{"formula": "tetragonal Ag6MgSb", "sg": "P4/mmm", "xc": "r²SCAN", "bulk modulus B0 [GPa]": 87}
{"formula": "hexagonal Zn3Ni2Zr3", "sg": "P-62m", "xc": "r²SCAN", "bulk modulus B0 [GPa]": 124}